crystal	symmetry	method	result
cubic LuScC	F-43m	DFT (r2SCAN)	conventional cell volume (Z = 16) 918.2 Å³; volume per atom 19.13 Å³
monoclinic Mg<sub>2</sub>Zn<sub>2</sub>SnSiO<sub>8</sub>	C2/m	DFT (r2SCAN)	unit-cell volume 301.3 Å³; number of formula units Z 2
LiSrVO4	I-4	DFT (r2SCAN)	cell volume 191.5 Å³; number of formula units Z 2; volume per atom 13.68 Å³
intermetallic Ca2NdNi4	R-3m	DFT (r2SCAN)	unit cell volume (hexagonal axes) 463.1 Å³; number of atoms in the cell 21
monoclinic Ga<sub>5</sub>BP<sub>6</sub>	Cm	PET-OMat-S (machine-learned potential)	unit cell volume 457.2 Å³; number of formula units Z 2
hexagonal SnGe	P6<sub>3</sub>mc	DFT (PBE)	unit-cell volume 119.8 Å³; number of formula units Z 2; volume per atom 29.96 Å³
BaSr2Au3In9	Fmm2	PET-OMAD-S (machine-learned potential)	cell volume 1569 Å³; number of atoms in the cell 60; volume per atom 26.15 Å³
orthorhombic BaTl<sub>2</sub>Te<sub>4</sub>	Cccm	hybrid DFT (HSE06)	conventional cell volume 1106 Å³; number of formula units Z 4
triclinic In<sub>2</sub>TeS<sub>5</sub>	P-1	r2SCAN+rVV10	conventional cell volume 420.8 Å³; number of atoms in the cell 16
trigonal ZnSbSe<sub>2</sub>S	P-3m1	r2SCAN+rVV10	unit cell volume 242.9 Å³; number of formula units Z 2
HfNbCN	P3m1	PET-MAD-S 1.6 (machine-learned potential)	unit cell volume (8 atoms) 91.87 Å³
tetragonal Fe<sub>2</sub>CuNi	P4/mmm	MACE-MPA-0 (machine-learned potential)	cell volume V 46.81 Å³; number of formula units Z 1
LiFeTiI6	C2	r2SCAN+U+rVV10	unit cell volume 593.5 Å³; number of atoms in the cell 18; volume per atom 32.97 Å³
pyrite-type platinum diantimonide	Pa-3	SCAN	volume of the unit cell (12 atoms) 269.5 Å³
4H-silicon carbide	-	revPBE	unit-cell volume 85.33 Å³; number of formula units Z 4
tetragonal MgTa<sub>2</sub>Zr	P4mm	LAK	unit-cell volume 83.20 Å³; number of formula units Z 1; volume per atom 20.80 Å³
cubic AcSCl	F-43m	DFT (r2SCAN)	volume of the conventional unit cell 351.8 Å³; number of formula units Z 4
rhombohedral Hg<sub>4</sub>Te<sub>3</sub>S	R3m	r2SCAN+rVV10	conventional cell volume (hexagonal axes, 24 atoms) 776.6 Å³; volume per atom 32.36 Å³
monoclinic AgOF	C2/m	r2SCAN+D3(BJ)	cell volume V (Z = 4) 169.2 Å³
monoclinic Pt<sub>4</sub>SiGe<sub>3</sub>	Pm	DFT (PBEsol)	cell volume V 126.9 Å³; number of atoms in the cell 8
rhombohedral C (carbon)	R-3m	r2SCAN+rVV10	cell volume V (hexagonal axes) 107.9 Å³; number of atoms in the cell 12; volume per atom 8.988 Å³
orthorhombic Ni<sub>5</sub>Si	Cmmm	DFT (LDA)	conventional cell volume 120.2 Å³; number of formula units Z 2
MnNi2Al	Fm-3m	DFT (PBEsol)	volume of the unit cell (Z = 4) 186.7 Å³; volume per atom 11.67 Å³
orthorhombic Cs<sub>2</sub>BaPb<sub>4</sub>	Cmcm	DFT (r2SCAN)	unit cell volume 1308 Å³; number of formula units Z 4; volume per atom 46.72 Å³
Rb2KGaO(O2)2	P-1	DFT (r2SCAN)	unit cell volume (18 atoms) 315.5 Å³
orthorhombic HfZr<sub>2</sub>Rh<sub>6</sub>Ga<sub>3</sub>	Immm	SevenNet-0 (machine-learned potential)	cell volume (Z = 2) 380.9 Å³; volume per atom 15.87 Å³
beta-sodium ferrite	-	optB86b-vdW	unit cell volume (16 atoms) 215.2 Å³
tetragonal WRu<sub>2</sub>Ni	P4/mmm	DFT (r2SCAN)	volume of the unit cell 53.19 Å³; number of formula units Z 1
rutile-type tantalum dioxide	-	SevenNet-l3i5 (machine-learned potential)	unit cell volume (6 atoms) 72.07 Å³
triclinic SbAsO<sub>2</sub>F<sub>2</sub>	P1	r2SCAN+D3(BJ)	unit cell volume 99.34 Å³; number of formula units Z 1
tetragonal Ba<sub>5</sub>In	P4/mmm	DFT (r2SCAN)	volume of the conventional unit cell (6 atoms) 343.8 Å³
IrSbAs	P21/c	DFT (r2SCAN)	cell volume V 238.9 Å³; number of atoms in the cell 12